Q: What does r²SCAN+rVV10 give for Sb2Te2S (R-3m)?
A: The first-order pressure coefficient of the electronic gap is -136 meV/GPa, the calculated ∂Eg/∂(ln V) is 3.89 eV, the calculated slope of the minimum direct gap vs. ln(V/V0) is 3.89 eV and the bulk modulus of elasticity is 28.7 GPa.

Task: estimate the DFT (r2SCAN) result for BiGaRuO6 (P42nm).
Answer: first-order pressure coefficient of the electronic gap 20.9 meV/GPa, calculated ∂Eg/∂(ln V) -3.62 eV, d ln μ/d ln V of the magnetic moment μ 0.76 and bulk modulus of elasticity 173 GPa